Simulation summary

We ran r²SCAN + SOC on Zn3CoSc2 in #166 and found that its orbital moments (spins along c, Sc) is -0.004 μB, its orbital moments (spins along c, Co) is 0.058 μB, its orbital moments (spins along a, Sc) is -0.002 μB and its orbital moments (spins along a, Co) is 0.070 μB.
When the (001) surface of ScGa7N8 in Cm (ending in Ga2N2 over ScGaN2, from the bulk band edges) is calculated with HSE06, the surface electron affinity is 3.43 eV.
When ScBiO3 in #161 is calculated with r2SCAN, the hole mass (in the ab plane) is 3.9 m_e and the hole mass (along c) is 4.0 m_e.
When C11H11BrO2S in Cc is calculated with r²SCAN+rVV10, the field gradient Vzz (S) is -20.3 ×10²¹ V/m², the field gradient's asymmetry (S) is 0.21, the quadrupole coupling size (S) is 34.1 MHz, the highest NQR line (S) is 17.2 MHz, the field gradient Vzz (Br) is 73.6 ×10²¹ V/m² and the field gradient's asymmetry (Br) is 0.05.
We ran r2SCAN on the (010) surface plane of Nb6Si5 in #72 and found that its work function is 4.39 eV.
When Sr3Pd3Zn in C2/m is calculated with r2SCAN, the formation energy is -0.59 eV/atom.
We ran r²SCAN + SOC on CuAu-I Ga0.5Al0.5As and found that its undoped Seebeck coefficient with scattering by density of states (900 K) is -695 μV/K.
We ran r2SCAN on ordered Ba0.5Ca0.5O in #62 and found that its electron density of states mass is 0.76 m_e, its effective density of conduction states at 300 K is 1.7e+19 per cm³, its distance to the next conduction band is 0.27 eV, its hole mass is 1.6 m_e, its hole density of states mass is 2.2 m_e and its effective density of valence states at 300 K is 8.1e+19 per cm³.
We ran r2SCAN on Sc6PdP2Se3 in C2/m and found that its reflectance (450 nm) is 33 %, its reflectance (550 nm) is 29 %, its reflectance (633 nm) is 27 % and its reflectance (650 nm) is 27 %.
When Pa7Tl in Fm-3m is calculated with r2SCAN, the volume is 24.7 Å³/atom.
When Li2HgHF6 in #12 is calculated with r2SCAN, the field gradient Vzz (Li) is 0.036 ×10²¹ V/m², the quadrupole coupling size (Li) is 0.035 MHz, the highest NQR line (Li) is 0.018 MHz, the field gradient Vzz (H) is 0.70 ×10²¹ V/m² and the field gradient's asymmetry (H) is 0.25.
When interstitial H in MgSO4 in Cmcm (in the growth that favours it most) is calculated with r²SCAN with HSE06 band edges, the formation energy with Fermi level at valence band top (charge +1) is -1.93 eV and the formation energy with Fermi level at valence band top (charge -1) is 6.83 eV.
We ran r²SCAN with HSE06 band edges on Si on Al's site in Y4Al2O9 in P21/c (site 4e at 0.46 0.17 0.12, in the growth that favours it most) (remark: further charges may be stable) and found that its formation energy with Fermi level at valence band top (charge +1) is -4.44 eV.
We ran r2SCAN on ReSiB in #107 and found that its volume is 10.9 Å³/atom.
We ran r²SCAN+D3(BJ) on ordered Cd0.625Zn0.375Se0.75Te0.25 in #160 and found that its volume is 27.5 Å³/atom.
We ran r²SCAN+rVV10 shifted to the HSE06 gap on ordered RbAuSe0.5S0.5 in #38 and found that its refractive index at long wavelengths is 2.19, its electronic permittivity is 4.80, its refractive index at 589 nm is 2.31, its birefringence at long wavelengths is 0.385, its birefringence at 589 nm is 0.460 and its Abbe number is 13.